DFT results

## AsTe glass
r2SCAN+rVV10 results
remark: a learned potential made the glass; this method failed its lab check; its conductivities tend to be low
κ$_{AF}$ at 300 K: 0.135 W/(m K)
thermal diffusivity (300 K): 0.106 mm²/s

## tetragonal Mg$_2$TiRh$_4$In (#123)
r2SCAN results
ρ$_{ph}$(300 K) in the ab plane: 7.041 micro-ohm cm
ρ$_{ph}$(300 K) along c: 5.996 micro-ohm cm
e-ph coupling constant: 0.088
mean free path of electrons at 300 K: 35.96 nm

## tetragonal Sr$_4$SnTe$_5$ (#79)
r2SCAN+rVV10 results
m$_h$* (ab plane): 5.5 m_0
m*$_h$,∥c: 0.19 m_0

## Sr4RhO6 (R-3c)
r2SCAN results
average Sr vibrational frequency ω$_{av}$: 143 1/cm
average Rh vibrational frequency ω$_{av}$: 248 1/cm
average O vibrational frequency ω$_{av}$: 363 1/cm

## cubic AuSnBi (#216)
PET-OMAD-S (machine-learned potential) results
volume: 27 Å³/atom

## triclinic C$_6$H$_7$N$_3$OS (#2)
r2SCAN+rVV10 results
energy above the ground-state hull: 210 meV atom⁻¹
E$_{coh}$ per atom: 4.74 eV atom⁻¹
crystal density: 1.68 g/cm^3

## cubic Pt$_3$Ga$_7$ (#229), holes
r2SCAN + SOC results
remark: The undoped crystal's own electrons and holes change the coefficient by 10 μV/K or more up to 10²¹ per cm³ at 300 K, up to 10²¹ at 600 K and up to 10²¹ at 900 K, and the second set's often at heavier doping and lower temperature too. Those values, of which some even have their sign reversed, hang on the overlap, and on giving electrons and holes the same relaxation time. HSE06 gives these bands no gap
Seebeck coefficient at 300 K and a carrier concentration of 1e+18 cm⁻³: -1 μV K⁻¹
Seebeck coefficient at 300 K and a carrier concentration of 1e+19 cm⁻³: -1 μV K⁻¹
Seebeck coefficient at 300 K and a carrier concentration of 1e+20 cm⁻³: -1 μV K⁻¹
Seebeck coefficient at 300 K and a carrier concentration of 1e+21 cm⁻³: -2 μV K⁻¹

## orthorhombic Y$_2$Fe$_5$C$_4$ (#69)
r2SCAN results
site-projected magnetic moment of Y: -0.14 μ_B

## PbB4O7 (Pmn21), interstitial B
r2SCAN with HSE06 band edges results
remark: further charges may be stable
number of unpaired spins in charge state +3: 0.00
number of unpaired spins in charge state +2: 1
number of unpaired spins in charge state +1: 0.00

## As2S5 (C2/c), holes
HSE06 + SOC results
Seebeck coefficient at 600 K and a carrier concentration of 1e+18 cm⁻³: 712 μV K⁻¹
Seebeck coefficient at 600 K and a carrier concentration of 1e+19 cm⁻³: 514 μV K⁻¹
Seebeck coefficient at 600 K and a carrier concentration of 1e+20 cm⁻³: 318 μV K⁻¹
Seebeck coefficient at 600 K and a carrier concentration of 1e+21 cm⁻³: 139 μV K⁻¹

## orthorhombic PbSn$_3$Te$_4$ (#65), holes
HSE06 + SOC results
Seebeck coefficient at 300 K and a carrier concentration of 1e+18 cm⁻³: 97 μV K⁻¹
Seebeck coefficient at 300 K and a carrier concentration of 1e+19 cm⁻³: 84 μV K⁻¹
Seebeck coefficient at 300 K and a carrier concentration of 1e+20 cm⁻³: 81 μV K⁻¹
Seebeck coefficient at 300 K and a carrier concentration of 1e+21 cm⁻³: 36 μV K⁻¹

## rhombohedral ZnSn(BO$_3$)$_2$ (#148)
r2SCAN shifted to the HSE06 gap results
refractive index in the long-wavelength limit: 1.80
ε$_∞$: 3.25
refractive index at 589 nm: 1.82
long-wavelength refractive-index anisotropy: 0.081
birefringence Δn at 589 nm: 0.085
constringence: 57

## monoclinic La$_3$SbO$_3$ (#12), $\mathrm{Te_{Sb}}$
HSE06 results
ε(+1/0) − E$_v$: 0.75 eV
donor ionization energy (+1/0): 0.55 eV
acceptor ionization energy (0/-1): 0.95 eV
E$_c$ − ε(0/-1): 0.35 eV

## orthorhombic TaRuSi (#46), $\mathrm{V_{Ta}}^{0}$, Ta-rich growth, Wyckoff site 4b at x = 0.25, y = 0.22, z = 0.36
r2SCAN results
formation energy before geometry optimization: 1.99 eV
ΔM$_{net}$: 0.0 μ_B

## orthorhombic Rb$_2$SnO$_2$S (#63)
r2SCAN shifted to the HSE06 gap results
refractive index in the long-wavelength limit: 1.85
ε$_∞$: 3.41
refractive index at 589 nm: 1.89
long-wavelength refractive-index anisotropy: 0.075
birefringence Δn at 589 nm: 0.090
constringence: 25

## orthorhombic RbZnPuTe$_3$ (#63)
r2SCAN+rVV10 results
volume: 35 Å³/atom